{"formula": "Fr2NaLiS2", "sg": "P-4m2", "xc": "PET-MAD-S 1.6 (machine-learned potential)", "lowest zone-center optical phonon frequency (negative if imaginary) [cm^-1]": 39.78}
{"formula": "Ti2RhPtZn2", "sg": "P-6m2", "xc": "HSE06", "lowest zone-center optical phonon frequency (negative if imaginary) [cm^-1]": -68.29}
{"formula": "Sc4HfTiIr6", "sg": "C2/m", "case": "biaxially strained by +1% in the (100) plane, cell otherwise fixed", "xc": "PET-OMat-S (machine-learned potential)", "lowest zone-center optical phonon frequency (negative if imaginary) [cm^-1]": 58.90}
{"formula": "TaNbMn", "sg": "Imma", "xc": "HISS", "remark": "doubtful: the cell isn't fully relaxed", "lowest zone-center optical phonon frequency (negative if imaginary) [cm^-1]": 100.0}
{"formula": "gamma'-molybdenum monocarbide", "sg": "P6_3/mmc", "xc": "r2SCAN", "lowest zone-center optical phonon frequency (negative if imaginary) [cm^-1]": 147.4}
{"formula": "Ba2PbF6", "sg": "Immm", "case": "(010) biaxial strain, ε = +1.6%", "xc": "SevenNet-l3i5+D3(BJ) (machine-learned potential)", "lowest zone-center optical phonon frequency (negative if imaginary) [cm^-1]": -45.37}
{"formula": "Zn6S3Se2Te", "sg": "R3m", "xc": "r2SCAN", "lowest zone-center optical phonon frequency (negative if imaginary) [cm^-1]": 32.21, "average lattice thermal conductivity at 300 K [W m-1 K-1]": 10.40, "basal-plane (⊥ c) lattice thermal conductivity at T = 300 K [W m-1 K-1]": 11.76, "lattice thermal conductivity in the c direction at 300 K [W m-1 K-1]": 7.691, "average lattice thermal conductivity of the isotopically pure crystal at 300 K [W m-1 K-1]": 10.80}
{"formula": "Ni5GeSi", "sg": "P4/mmm", "xc": "HSE06", "lowest zone-center optical phonon frequency (negative if imaginary) [cm^-1]": 135.2}
{"formula": "ordered Hf0.5Ti0.5Ge2", "sg": "Amm2", "case": "biaxially strained by +2.4% in the (001) plane, cell otherwise fixed", "xc": "PBEsol", "lowest zone-center optical phonon frequency (negative if imaginary) [cm^-1]": 83.84}
{"formula": "Be2Cd2STe3", "sg": "Pmm2", "case": "on the lattice of Be2Hg2STe3", "xc": "PBEsol", "lowest zone-center optical phonon frequency (negative if imaginary) [cm^-1]": 28.48}
{"formula": "Te2P2Se", "sg": "R-3m", "xc": "rev-vdW-DF2", "lowest zone-center optical phonon frequency (negative if imaginary) [cm^-1]": 60.86}
{"formula": "AgRhGeS4", "sg": "Imma", "xc": "PET-OMAD-S (machine-learned potential)", "lowest zone-center optical phonon frequency (negative if imaginary) [cm^-1]": 82.59, "average lattice thermal conductivity at 300 K [W m-1 K-1]": 4.191, "average lattice thermal conductivity of the isotopically pure crystal at 300 K [W m-1 K-1]": 4.234}
{"formula": "SmGaSe2", "sg": "Pm", "xc": "MACE-MPA-0 (machine-learned potential)", "lowest zone-center optical phonon frequency (negative if imaginary) [cm^-1]": 69.30}
{"formula": "MgBeGe2As4", "sg": "I-4", "case": "using the MgBeSi2As4 cell parameters", "xc": "SevenNet-l3i5 (machine-learned potential)", "lowest zone-center optical phonon frequency (negative if imaginary) [cm^-1]": 41.28}
{"formula": "Ca2BN2Cl", "sg": "R-3m", "xc": "PBEsol", "lowest zone-center optical phonon frequency (negative if imaginary) [cm^-1]": 77.83, "mean clamped-ion dielectric constant": 3.615, "average lattice thermal conductivity at 300 K [W m-1 K-1]": 7.544, "basal-plane (⊥ c) lattice thermal conductivity at T = 300 K [W m-1 K-1]": 8.748, "lattice thermal conductivity in the c direction at 300 K [W m-1 K-1]": 5.135, "average lattice thermal conductivity of the isotopically pure crystal at 300 K [W m-1 K-1]": 7.809}
{"formula": "Ni2AgCu3Al2", "sg": "R3m", "xc": "EAM (force field)", "lowest zone-center optical phonon frequency (negative if imaginary) [cm^-1]": 70.14}
{"formula": "Rb2ScCl5", "sg": "P4/mmm", "xc": "r2SCAN", "lowest zone-center optical phonon frequency (negative if imaginary) [cm^-1]": 37.84, "mean clamped-ion dielectric constant": 2.519, "isotropically averaged refractive index n(λ → ∞)": 1.587, "double refraction (ne − no)": 0.038}
{"formula": "Al2PAs", "sg": "P3m1", "case": "on the lattice of Ga2PAs", "xc": "r2SCAN", "lowest zone-center optical phonon frequency (negative if imaginary) [cm^-1]": 50.54}
{"formula": "ZrNi2P2", "sg": "P-3m1", "xc": "PET-OMat-S (machine-learned potential)", "lowest zone-center optical phonon frequency (negative if imaginary) [cm^-1]": 133.5}
{"formula": "KRbH2F4", "sg": "I422", "case": "at 2 GPa", "xc": "r2SCAN+D3(BJ)-ATM", "lowest zone-center optical phonon frequency (negative if imaginary) [cm^-1]": 70.74, "mean clamped-ion dielectric constant": 1.953, "isotropically averaged refractive index n(λ → ∞)": 1.397, "double refraction (ne − no)": -0.018}
{"formula": "MnPdNi10", "sg": "C2/m", "xc": "r2SCAN", "lowest zone-center optical phonon frequency (negative if imaginary) [cm^-1]": 116.1}
{"formula": "ordered Zr0.5Ti0.5Te2", "sg": "P2/m", "case": "uniaxial [001] strain of -3%", "xc": "rVV10", "lowest zone-center optical phonon frequency (negative if imaginary) [cm^-1]": 75.42}
{"formula": "Ge3HfO8", "sg": "Cmmm", "xc": "r2SCAN", "lowest zone-center optical phonon frequency (negative if imaginary) [cm^-1]": 84.91, "average lattice thermal conductivity at 300 K [W m-1 K-1]": 15.06, "average lattice thermal conductivity of the isotopically pure crystal at 300 K [W m-1 K-1]": 15.32}
{"formula": "In3GaN2As2", "sg": "Cm", "case": "(010) biaxial strain, ε = +0.5%", "xc": "PET-MAD-S 1.6+D3(BJ) (machine-learned potential)", "lowest zone-center optical phonon frequency (negative if imaginary) [cm^-1]": 54.62}
{"formula": "Mn3HgTe4", "sg": "Pm", "xc": "r2SCAN", "remark": "not the ground state", "lowest zone-center optical phonon frequency (negative if imaginary) [cm^-1]": 23.17}
{"formula": "Pb2CdSeTe2", "sg": "Imm2", "xc": "PET-OMat-S (machine-learned potential)", "lowest zone-center optical phonon frequency (negative if imaginary) [cm^-1]": -28.64}
{"formula": "InY4Ga3", "sg": "P4/mmm", "xc": "PBEsol", "lowest zone-center optical phonon frequency (negative if imaginary) [cm^-1]": 53.41, "phonon-induced electrical resistivity parallel to the basal plane at 300 K [μΩ cm]": 24.99, "phonon-limited resistivity along the c axis at 300 K [μΩ cm]": 25.32, "total EPC strength λ": 0.258, "electron MFP at 300 K [nm]": 9.385}
{"formula": "CuAl2AsSe2", "sg": "I-4m2", "xc": "PET-MAD-S 1.6 (machine-learned potential)", "lowest zone-center optical phonon frequency (negative if imaginary) [cm^-1]": 66.82}
{"formula": "Sr2Bi3", "sg": "Immm", "xc": "PET-OMat-S (machine-learned potential)", "lowest zone-center optical phonon frequency (negative if imaginary) [cm^-1]": 34.01}
{"formula": "La2YO3", "sg": "P-3m1", "case": "(0001) biaxial strain, ε = +2.4%", "xc": "PBEsol", "lowest zone-center optical phonon frequency (negative if imaginary) [cm^-1]": 107.0}
{"formula": "Cu2ZnSnSe3Te", "sg": "Cm", "xc": "SevenNet-l3i5 (machine-learned potential)", "lowest zone-center optical phonon frequency (negative if imaginary) [cm^-1]": 50.23}
{"formula": "tetragonal CHN", "case": "at 1.5 GPa", "xc": "HSE06+D3", "lowest zone-center optical phonon frequency (negative if imaginary) [cm^-1]": 240.8}